DFT results

According to r2SCAN+rVV10, AgPuSe<sub>2</sub> (space group P-42<sub>1</sub>m, no. 113) has a Pu atomic magnetic moment μ(Pu) of 4.82 Bohr magnetons and a Se atomic magnetic moment μ(Se) of -0.07 Bohr magnetons. According to r2SCAN+SOC, valence-band holes in Ba<sub>2</sub>ZnTeO<sub>6</sub> (space group R-3m, no. 166) has a Seebeck coefficient (1e+18 cm⁻³ doping, 300 K) of 724 μV K⁻¹, a Seebeck coefficient (1e+19 cm⁻³ doping, 300 K) of 525 μV K⁻¹, a Seebeck coefficient (1e+20 cm⁻³ doping, 300 K) of 328 μV K⁻¹ and a Seebeck coefficient (1e+21 cm⁻³ doping, 300 K) of 134 μV K⁻¹. According to r2SCAN+rVV10, Ag<sub>2</sub>BaSnS<sub>4</sub>(001) deposited on PbSe(100) has a work of separation (WoS) of 0.36 J m-2, a shortest nearest-neighbour distance across the interface of 2.97 Å and a potential step due to the interface dipole of 0.19 eV. According to r2SCAN+rVV10, Ba<sub>12</sub>In<sub>3</sub>O<sub>4</sub> (space group Im-3, no. 204) has a distance between the nearest barium and oxygen atoms of 2.75 Å and a distance between the nearest barium and indium atoms of 3.70 Å. At the DFT (r2SCAN) level, the (310) surface of ZnSc9N10 (space group P4/m) shows a surface formation energy of 1.3 J m-2. According to DFT (r2SCAN), the (001) surface of Pb2O3 (space group Pnma) (5.9 Å film) has a surface ionization energy of 5.6 eV. At the r2SCAN+rVV10 level, Tl2Ca2Te3 (space group R-3m) shows a net spin moment of 0.0 μ_B/atom. At the DFT (LDA) level, InAl<sub>2</sub>NAs<sub>2</sub> (space group Immm, no. 71) shows a calculated bandgap energy of 0.0 eV. According to r2SCAN+SOC, holes in Na4MgSi2Se6 (space group C2) has a Seebeck coefficient (1e+18 cm⁻³ doping, 300 K) of 656 μV K⁻¹, a Seebeck coefficient (1e+19 cm⁻³ doping, 300 K) of 458 μV K⁻¹, a Seebeck coefficient (1e+20 cm⁻³ doping, 300 K) of 267 μV K⁻¹ and a Seebeck coefficient (1e+21 cm⁻³ doping, 300 K) of 102 μV K⁻¹. At the DFT (r2SCAN) level, NiPt<sub>6</sub>Sb (space group Fmmm, no. 69) shows an electronic DOS at the Fermi energy of 0.87 per eV per atom. At the DFT (r2SCAN) level, KN<sub>3</sub>(10-10) (space group R-3m, no. 166) (slab thickness = 10.7 Å) shows a surface ionization energy of 3.9 eV. According to DFT (r2SCAN), Sc<sub>3</sub>Zn<sub>7</sub>Al<sub>2</sub> (space group R-3m, no. 166) has a formation energy per atom of -0.3 eV atom⁻¹. According to DFT (r2SCAN), LaPdPt (space group Cmcm, no. 63) has a CIELAB lightness L* of 74, an a* of 2, a CIE b* of -2 and a metric chroma C*<sub>ab</sub> of 3. At the DFT (r2SCAN) level, V<sub>3</sub>W<sub>3</sub>Al<sub>2</sub> (space group R32, no. 155) shows a 3d-projected electron count per V site in the occupied bands of 3.9, an occupied V 3d band center relative to the Fermi level of -1.57 eV, a 5d-projected electron count per W site in the occupied bands of 5.1, an occupied W 5d band center relative to the Fermi level of -2.24 eV, a 3p-projected electron count per Al site in the occupied bands of 2.5 and an occupied Al 3p band center relative to the Fermi level of -2.95 eV. According to DFT (r2SCAN), Hf<sub>2</sub>Pt<sub>9</sub>Zn (space group P4/mmm, no. 123) has a Hf 5d projected DOS at the Fermi level (states/eV per Hf atom) of 0.12, a Pt 5d projected DOS at the Fermi level (states/eV per Pt atom) of 0.63 and a Zn 3d projected DOS at the Fermi level (states/eV per Zn atom) of 0.005. At the hybrid DFT (HSE06) level, Tc(HF<sub>2</sub>)F<sub>4</sub> (space group P-1, no. 2) shows a calculated smallest direct gap of 2.51 eV. According to r2SCAN with the coupling to phonons, Pt<sub>7</sub>CdSi<sub>2</sub> (space group I4/mmm, no. 139) has an electronic heat capacity coefficient γ<sub>el</sub> (r2SCAN functional) of 10.70 mJ/(mol K²). According to DFT (r2SCAN), SnPt<sub>2</sub>MoTe<sub>8</sub> (space group P2/m, no. 10) (remark: doubtful: it includes the strain energy of another functional's geometry) has a formation energy per atom of -0.2 eV atom⁻¹. At the DFT (r2SCAN) level, LaNbRu<sub>2</sub> (space group P4/mmm, no. 123) shows a mean net atomic charge of La from Bader analysis of 1.08 e, a mean net atomic charge of Nb from Bader analysis of 1.25 e and a mean net atomic charge of Ru from Bader analysis of -1.17 e. According to hybrid DFT (HSE06), AuAlSnS<sub>4</sub> (space group I-4, no. 82) has a mass per unit volume of 4.689 g/cm^3, a mean nearest-neighbour (NN) spacing of 2.321 Å, a length of lattice vector a of 5.690 Å, a unit-cell parameter c of 10.30 Å and a ⟨d⟩ from the Au site to its 4 NNs of 2.520 Å. According to DFT (r2SCAN), Ca<sub>3</sub>ZnPu<sub>2</sub>N<sub>6</sub> (space group C2/m, no. 12) has a calculated bandgap energy of 1.1 eV. At the hybrid DFT (HSE06) level, non-crystalline Si–Al–O–N (31.4 at.% Si, 4.7 at.% Al, 51.7 at.% O and 12.1 at.% N) (remark: a learned potential made the glass) shows a calculated electronic band gap taking tail states into account of 5.170 eV. At the r2SCAN+rVV10 with HSE06 band edges level, Nb<sub>Ti</sub> in TiS<sub>2</sub> (space group R-3m, no. 166) (growth conditions giving the lowest defect formation energy) shows a formation energy at the VBM for charge state +1 of 0.06 eV and a formation energy at the VBM for charge state 0 of 0.66 eV. According to hybrid DFT (HSE06), Li<sub>Mg</sub> in MgHgCd<sub>2</sub>Se<sub>4</sub> (space group I-42m, no. 121) has a (-1/+1) transition level above the valence band of 0.50 eV and a (-1/+1) transition level below the conduction band of 1.10 eV.